Compound, Symmetry, System, Functional, Harmonic heat capacity at 298 K by r2SCAN [J/(mol K)]
Ta3GaN, Cmcm, -, "r2SCAN, harmonic, at constant volume", 109.5
La₁₂Ni₆Pb, Im3̄, -, "r2SCAN, harmonic, at constant volume", 467
VCo₃Be₂, Cmcm, -, "r2SCAN, harmonic, at constant volume", 120.6
La₄As₃S, Cmmm, element: S, "r2SCAN, harmonic, at constant volume", 192.0
K₆PbSe₄, P6₃mc, -, "r2SCAN+rVV10, harmonic, at constant volume", 268
Cu₂Be₁₃Te₁₄, P3m1, -, "r2SCAN+rVV10, harmonic, at constant volume", 609
AgCuSb2Te2S2, Cmc21, -, "r2SCAN+rVV10, harmonic, at constant volume", 191.2
CsMg4P3, P4/mmm, element: Mg, "r2SCAN, harmonic, at constant volume", 179.2
Y3InN2, P63/mmc, "element: In, at: M", "r2SCAN, harmonic, at constant volume", 132.0
BaPd2P2, I4/mmm, element: Pd, "r2SCAN, harmonic, at constant volume", 118.5
PdIn, Pm3̄m, -, "r2SCAN, harmonic, at constant volume", 48.8
HgZnS₂, R3m, -, "r2SCAN, harmonic, at constant volume", 92.4
LaNi, Cmcm, -, "r2SCAN, harmonic, at constant volume", 49.0
In₂SbP, R3m, -, "r2SCAN, harmonic, at constant volume", 94.0
CuAu-ordered Ga₂SbAs, P4̄m2, -, "r2SCAN+rVV10, harmonic, at constant volume", 94.0
strontium thiogallate (SrGa2S4), Cccm, -, "r2SCAN+rVV10, harmonic, at constant volume", 157.5